Ir1 Ni1 Ti1 Zn1 [I-4m2] | r2SCAN (remark: doubtful) | Drude ħω_p (c-axis component) 7.408 eV | ρλ product along [001] 5.348 10⁻¹⁶ Ω m²